Computed values

crystal & symmetry & case & theory & result \\
\hline
InAl2As2Sb & P3m1 & - & DFT-r2SCAN & heat of formation -0.42 eV per atom \\
Cd$_{2}$Zn$_{3}$S$_{4}$Se & Imm2 & (100) surface plane, 7.9 Å thick layer & DFT-HSE06 & E$_{vac}$ − E$_{VBM}$ 6.50 eV \\
Pt$_{2}$Ge$_{3}$ & P6$_{3}$/mmc & - & DFT-r2SCAN & Pt 5d PDOS per atom integrated over occupied states 8.9; band center ε_5d − E$_{F}$ of occupied Pt states -4.29 eV; Ge 4s PDOS per atom integrated over occupied states 1.5; band center ε_4s − E$_{F}$ of occupied Ge states -8.82 eV; Ge 4p PDOS per atom integrated over occupied states 2.5; band center ε_4p − E$_{F}$ of occupied Ge states -4.31 eV \\
K3Sr(PO4)2 & C2/m & - & DFT-r2SCAN & hole effective mass along a direction 12° from [101] 9.9 m_0; effective hole mass parallel to b 15 m_0; hole effective mass along a direction 5° from [10$\bar{1}$] 29 m_0 \\
SrCuGa$_{3}$ & Cmcm & - & DFT-r2SCAN & incompressibility 66 GPa \\
AuAlTeSe & P4mm & at 2 GPa & DFT-PBEsol & electronic density of states near the Fermi level (within about 0.2 eV) 0.235 states/eV per atom \\
Sr$_{6}$ZrO$_{8}$ & Fm$\bar{3}$m & - & DFT-r2SCAN & shear modulus G 59 GPa; Young modulus 145 GPa \\
bixbyite yttrium oxide & - & migration of the Ga interstitial, q = +3 & DFT-HSE06 & E$_{mig}$ for 3D diffusion 1.50 eV \\